Simulation summary

According to DFT (PBEsol), SnPd (Cmcm) has a volume of the unit cell (Z = 4) of 148.7 Å³.
According to r2SCAN+SOC, Ba4P2O (Cmce) has a conventional cell volume (Z = 4) of 893.1 Å³ and a volume per atom of 31.90 Å³.
According to DFT (r2SCAN), epsilon-Ti2N (P42/mnm) has a unit cell volume (6 atoms) of 73.63 Å³ and a volume per atom of 12.27 Å³.
At the r2SCAN+U level, vanadium(IV) oxide (I4/m) shows a unit cell volume of 272.2 Å³ and a number of formula units Z of 8.
According to r2SCAN+rVV10, elemental bismuth (I4_1/amd) has a cell volume (4 atoms) of 131.8 Å³ and a volume per atom of 32.96 Å³.
At the DFT (r2SCAN) level, ZnC4H4Se3S (P1) shows a unit cell volume of 237.8 Å³ and a number of atoms in the cell of 13.
According to PET-MAD-S 1.6 (machine-learned potential), NiAs-type SnIr has a volume of the unit cell of 77.69 Å³, a number of formula units Z of 2 and a volume per atom of 19.42 Å³.
According to rSCAN, CuMg3N (Pm-3m) has a conventional cell volume (5 atoms) of 73.72 Å³.
According to r2SCAN+rVV10, Be15Se17 (Cmm2) has a conventional cell volume (Z = 2) of 1140 Å³.
At the PBE0 level, PbTl2I4 (C2/m) shows a cell volume of 629.0 Å³ and a number of formula units Z of 2.
At the PET-MAD-S 1.6 (machine-learned potential) level, Sn3CuAu4 (Pmm2) shows a volume of the unit cell of 171.9 Å³ and a number of atoms in the cell of 8.
According to PBEsol+U, Zn3CdS4 (R3m) has a conventional cell volume (hexagonal axes) of 497.1 Å³ and a number of formula units Z of 3.
According to MACE-MPA-0 (machine-learned potential), IrAl2 (P4/mmm) has a cell volume (Z = 1) of 51.04 Å³.
According to DFT (PBEsol), BiBaLi (P6_3/mmc) has a unit cell volume (Z = 2) of 193.0 Å³ and a volume per atom of 32.17 Å³.
According to r2SCAN+rVV10, AlInNa2Te4 (I-4) has a cell volume V of 559.8 Å³, a number of atoms in the cell of 16 and a volume per atom of 34.99 Å³.
At the mBEEF level, ordered Ta0.75Nb0.25Mo (P4/mmm) shows a unit cell volume (8 atoms) of 129.5 Å³ and a volume per atom of 16.19 Å³.